Computed values

Ag2SiSSe2 (space group Cmc21) / HSE06 hybrid DFT / unit cell volume (Z = 4) 568.0 Å³ / volume per atom 23.67 Å³
CuIn3Y2 (space group P3m1) / r2SCAN meta-GGA / cell volume V (6 atoms) 142.6 Å³
O4Sn3 (space group P2_1/c) / vdW-DF3-opt1 / cell volume V 229.2 Å³ / number of formula units Z 2 / volume per atom 16.37 Å³
K3Ta2AsSe11 (space group Cc) / DFT (PBEsol) / conventional cell volume 1856 Å³ / number of formula units Z 4 / volume per atom 27.29 Å³
As2AuBa4Cu (space group P4/mmm) / BEEF-vdW / conventional cell volume (8 atoms) 259.8 Å³
B4C2KN3 (space group Amm2) / r2SCAN meta-GGA / cell volume 544.8 Å³ / number of formula units Z 4
GeIn3MgP5 (space group C222_1) / HSE06 hybrid DFT / unit cell volume (40 atoms) 967.2 Å³
cubic K2SiF6 (space group Fm-3m) / DFT (PBEsol) / volume of the unit cell (Z = 4) 525.9 Å³
GaAlAs2 (space group R3m) / PET-MAD-S 1.6 (machine-learned potential) / unit cell volume (hexagonal axes) 548.7 Å³ / number of formula units Z 6 / volume per atom 22.86 Å³
BiS3 (space group R3m) / PBE+D4 / cell volume (hexagonal axes, Z = 3) 289.7 Å³ / volume per atom 24.14 Å³
MoSi2Ti (space group Pmn2_1) / PET-MAD-S 1.6 (machine-learned potential) (remark: doubtful: it relaxed to a cell whose proportions differ from the given one's by over 8%) / cell volume (8 atoms) 114.4 Å³ / volume per atom 14.30 Å³
defect stannite Ga2Se4Zn (space group I-42m) / HSE06 hybrid DFT / unit-cell volume (Z = 2) 340.5 Å³
Cd3MgSe2Te2 (space group Amm2) / DFT (PBEsol) / unit-cell volume 490.9 Å³ / number of formula units Z 2
BaMnNd2O5 (space group I4/mcm) / r²SCAN+U / cell volume (36 atoms) 544.0 Å³
IrPd8 (space group I4/mmm) / SevenNet-0 (machine-learned potential) / volume of the unit cell 276.8 Å³ / number of formula units Z 2
orthorhombic Cl3CsPb (space group Pnma) / PET-MAD-S 1.6 (machine-learned potential) / unit-cell volume (20 atoms) 675.4 Å³